First-principles data

Within r2SCAN+rVV10, the Cu2ZnGeTe4(001)/cubic germanium telluride (100) interface is found to have a work of separation of 0.656 J/m² and a shortest distance across of 2.71 Å. Within r2SCAN+rVV10, P-4m2 AlGaAs2(112) [zincblende (110)] on Fm-3m SrTe(100) is found to have a work of separation of 0.35 J/m², a shortest distance across of 2.81 Å and an interface dipole of 1.06 eV. I-42d AgGaS2(101) on P3121 Te(10-10) was studied in r2SCAN+rVV10, where its work of separation equals 0.46 J/m², its shortest distance across equals 2.81 Å and its interface dipole equals 0.58 eV. Within r2SCAN+rVV10, the interface between nickel monoaluminide (110) and orthorhombic perovskite-structured lanthanum scandate (100) (remark: this method failed a lab check: a work of adhesion's change between two substrates) is found to have a work of separation of 1.54 J/m², a work of adhesion (at most twice the metal's surface energy) of 1.54 J/m² and a contact angle of 103 degrees. Within r2SCAN+rVV10, the titanium(0001)/beryllium silicon nitride (010) interface, fit 4 (remark: this method failed a lab check: work of separation) is found to have a work of separation of 3.42 J/m². the interface between potassium(110) and Al-terminated 211 MAX-structured Ti2AlC(0001) was studied in r2SCAN+rVV10, where its work of separation equals 0.69 J/m², its work of adhesion (at most twice the metal's surface energy) equals 0.26 J/m², its contact angle equals 0 degrees and its spacing equals 3.11 Å. the silver(111)/RbLuO2(0001) interface was studied in r2SCAN+rVV10 (remark: this method failed a lab check: work of separation), where its work of separation equals 0.431 J/m². Within r2SCAN+rVV10, Ni(001) on Ta2O5(100) (B-type pentoxide structure) (remark: this method failed a lab check: a work of adhesion's change between two substrates) is found to have a work of separation of 1.43 J/m², a work of adhesion (at most twice the metal's surface energy) of 1.43 J/m² and a contact angle of 121 degrees. Within r2SCAN+rVV10, the nickel diantimonide (010)/titanium hydride (101) interface is found to have a work of separation of 1.15 J/m², a shortest distance across of 2.34 Å and a contact potential of 0.52 eV. Within r2SCAN+rVV10, the nickel germanide (101)/gold(111) interface is found to have a work of separation of 2.46 J/m², a shortest distance across of 2.51 Å and a contact potential of -0.547 eV. Within r2SCAN+rVV10, the tantalum disilicide (0001)/copper zinc germanium selenide (001) interface (remark: this method failed a lab check: work of separation) is found to have a work of separation of 1.48 J/m². Within r2SCAN+rVV10, the sodium hydride (100)/indium monoselenide (0001) [P6_3/mmc] interface is found to have a work of separation of 0.220 J/m², a shortest distance across of 3.11 Å and an interface dipole of -0.194 eV. the calcium chloride (100)/tungsten diselenide (0001) interface was studied in r2SCAN+rVV10, where its work of separation equals 0.136 J/m², its shortest distance across equals 3.52 Å and its interface dipole equals 0.216 eV. Within r2SCAN+rVV10, Imm2 Cu2SnTe3(010) on C2/m NbSb2(20-1), fit 4 is found to have a work of separation of 0.601 J/m², a shortest distance across of 2.57 Å and a contact potential of -0.319 eV. Within r2SCAN+rVV10, the bismuth ferrite (11-20)/aluminum antimonide (110) interface is found to have a work of separation of 1.33 J/m², a shortest distance across of 1.75 Å and an interface dipole of -1.46 eV. the strontium sulfide (100)/thorium disulfide (100) interface was studied in r2SCAN+rVV10, where its work of separation equals 0.334 J/m², its shortest distance across equals 3.19 Å and its interface dipole equals -0.636 eV.